DFT results

crystal  symmetry  functional  remark  result
Mg2Hg2Se3Te  R3m  r2SCANh  -  unit cell volume (hexagonal axes) 704.3 Å³; number of formula units Z 3; volume per atom 29.34 Å³
tantalum tungsten technetium oxide (TaW3TcO15)  P21  r2SCAN  -  unit cell volume 574.4 Å³; number of atoms in the cell 40; volume per atom 14.36 Å³
lead iron uranium oxide (PbFeU6O16)  Imm2  r2SCAN+U+rVV10  -  unit cell volume 626.9 Å³; number of formula units Z 2
trigonal K2GeF6  -  r2SCAN+D3(BJ)  -  conventional cell volume 123.0 Å³; number of formula units Z 1; volume per atom 13.67 Å³
TiO2  P42/nmc  r2SCAN  -  unit-cell volume 59.04 Å³; number of atoms in the cell 6
intermetallic CuPtNi2Al4  C2/m  r2SCAN  -  volume of the conventional unit cell 203.6 Å³; number of atoms in the cell 16; volume per atom 12.72 Å³
intermetallic BaMgAg2Al  I-4m2  PBEsol  -  volume of the unit cell 241.3 Å³; number of atoms in the cell 10
Ba5Sb5As2  C2/m  r2SCAN+rVV10  -  cell volume V (Z = 2) 846.2 Å³
Mo3Cu  Cmmm  PBEsol  -  unit cell volume 115.7 Å³; number of formula units Z 2
CrPd5Te  P4/mmm  r2SCAN  -  unit cell volume 118.0 Å³; number of atoms in the cell 7
intermetallic AgNiCu2  P4mm  PBEsol  -  cell volume V (4 atoms) 49.66 Å³
platinum arsenide (PtAs2)  Pa-3  MACE-MPA-0 (machine-learned potential)  -  conventional cell volume 220.6 Å³; number of atoms in the cell 12
intermetallic Y5RhAu4  P4/mmm  PET-OMAD-S (machine-learned potential)  -  volume of the conventional unit cell (10 atoms) 217.0 Å³
thallium lead chromium chloride (TlPbCrCl6)  P312  r2SCAN+U+rVV10  -  volume of the conventional unit cell (Z = 1) 266.9 Å³; volume per atom 29.66 Å³
intermetallic Rh2AgSn2  P4/mbm  MACE-MPA-0 (machine-learned potential)  -  volume of the unit cell (10 atoms) 181.4 Å³; volume per atom 18.14 Å³
Pd  Fm-3m  MACE-MPA-0 (machine-learned potential)  -  unit cell volume (4 atoms) 62.08 Å³
manganese iridium platinum nitride (Mn6IrPtN2)  P4/mmm  PBE  doubtful  unit cell volume (10 atoms) 118.6 Å³
hexagonal NiSe  -  PBEsol  -  cell volume (Z = 2) 58.95 Å³
titanium iridium silicide (TiIrSi2)  P21/m  PBEsol  -  volume of the unit cell (8 atoms) 111.6 Å³
titanium cobalt phosphide (Ti2Co12P7)  P-6  PBE  -  conventional cell volume (Z = 1) 236.7 Å³
zinc-blende BeS  F-43m  r2SCAN  -  conventional cell volume (Z = 4) 115.4 Å³
K2Na2TlHg2VSe6S2  P2  r2SCAN+rVV10  -  cell volume V (16 atoms) 439.2 Å³; volume per atom 27.45 Å³
Ga4BP5  I-4m2  MACE-MPA-0 (machine-learned potential)  -  unit cell volume (Z = 2) 376.3 Å³
tungsten aluminum boride (W2AlB2)  P4/mbm  r2SCAN  -  unit cell volume (10 atoms) 108.4 Å³
intermetallic V3Rh2  I4/mmm  r2SCAN  -  unit-cell volume (Z = 2) 135.0 Å³
barium tin oxide (BaSn2O3)  C2/c  r2SCAN  -  volume of the unit cell 501.9 Å³; number of formula units Z 4
cesium hafnium fluoride (Cs2HfF6)  Fm-3m  r2SCAN  -  volume of the conventional unit cell 774.4 Å³; number of formula units Z 4
trigonal Mg3As2  -  vdW-DF-C09  -  volume of the unit cell (Z = 1) 107.2 Å³; volume per atom 21.44 Å³
titanium molybdenum iridium oxide (TiMo2IrO8)  P2/m  PBE  -  volume of the unit cell 134.4 Å³; number of atoms in the cell 12; volume per atom 11.20 Å³
PF3  Ama2  HSE06+D3  doubtful: two programs disagree under rev-vdW-DF2  cell volume V (16 atoms) 291.9 Å³
intermetallic Hf2V3Ni  R-3m  r2SCAN  -  volume of the unit cell (hexagonal axes, Z = 3) 279.1 Å³
defect chalcopyrite MgGa2Se4  -  r2SCAN+rVV10  -  conventional cell volume (Z = 2) 351.1 Å³